Simulation summary

At the r2SCAN level, Na4YSb3Se8 (space group R-3m) shows a total moment μ_tot of 0.00 μB per formula unit.
At the LDA level, TiVS₂Se₂ (space group P3̄m1) shows a total moment μ_tot of 0.00 μB per formula unit.
At the r²SCAN+U level, Ti₂VO₄ (space group C2/m) shows a total moment μ_tot of 0.00 μB per formula unit.
At the r2SCAN level, C15 LaIr₂ shows a total moment μ_tot of 0.00 μB per formula unit.
According to r2SCAN, Ba₈Ta₁₆O₂₄(PTeO₃)(PO₄)₁₅ (space group R3) has a total moment μ_tot of 0.00 μB per formula unit.
According to r²SCAN+rVV10, MgZn₃S₄ (space group P4̄3m) has a total moment μ_tot of 0.00 μB per formula unit.
According to r2SCAN, Cu₂ZnGeTe₂S₂ (space group Pmn2₁) has a total moment μ_tot of 0.00 μB per formula unit.
At the LDA+U level, manganese dioxide (space group P4₂nm) shows a total moment μ_tot of 0.00 μB per formula unit.
According to r²SCAN+U+rVV10, CeFe₂Br₈ (space group C2/m) has a total moment μ_tot of 0.00 μB per formula unit.
According to r²SCAN+rVV10, K₂MnTe₂ (space group Ibam) has a total moment μ_tot of 0.00 μB per formula unit.
According to PBEsol, VMoF₆ (space group R3̄) has a total moment μ_tot of 5.00 μB per formula unit.
According to PBE0, strontium scandate (space group Cmcm) has a total moment μ_tot of 0.00 μB per formula unit.
According to optPBE-vdW, Sr₂Fe₂MnCoSi₄ (space group C222) (remark: another spin order may be lower) has a total moment μ_tot of 1.65 μB per formula unit.
At the r2SCAN level, delafossite CuTaN2 (space group R-3m) shows a total moment μ_tot of 0.00 μB per formula unit.
According to r²SCAN+rVV10, KNi₂AlO₆ (space group P6₃/mcm) has a total moment μ_tot of 0.00 μB per formula unit.
According to r²SCAN+rVV10, Sr2Cu6P5 (space group I4/mmm) has a total moment μ_tot of 0.00 μB per formula unit.